r²SCAN+rVV10 predicts that a film of NbSb$_{2}$(20$\bar{1}$) on CaMoO$_{4}$(001) (remark: this method failed a lab check: work of separation) has a separation work of 0.364 J m-2.
r²SCAN+rVV10 gives a film of hexagonal YSi$_{2}$(11$\bar{2}$0) on CaCl$_{2}$(100), fit 4 (remark: this method failed a lab check: work of separation) a separation work of 0.280 J m-2.
r²SCAN+rVV10 predicts that a film of InGaSb$_{2}$(100) [zincblende (110)] on Ag$_{3}$PS$_{4}$(100) has a separation work of 0.688 J m-2, a smallest cross-interface atomic separation of 2.36 Å and an interface dipole (ID) of -0.212 eV.
r²SCAN+rVV10 predicts that a film of A15 W(100) on InF$_{3}$(10$\bar{1}$4) (remark: this method failed a lab check: work of separation) has a separation work of 2.39 J m-2.